Calculated properties

Compound & Theory & Remark & ε$_s$ \\
\hline
Si0.54Al0.25B0.14Ti0.07Ox glass & DFT-r2SCAN & a learned potential made the glass & 5.006 \\